DFT results

Ir2RhSc4 in R-3m, #166 by r²SCAN (remark: metallic, and in good metals electrons carry most of the heat) -> κel at room temperature from the Wiedemann–Franz relation 32 W m⁻¹ K⁻¹, B/G 2.71, longitudinal wave velocity 4.81 km/s, shear-wave speed cs 2.39 km/s, mean sound velocity vm 2.68 km/s, Debye temperature (ΘD) 302 K, minimum lattice thermal conductivity κ_min 0.76 W m⁻¹ K⁻¹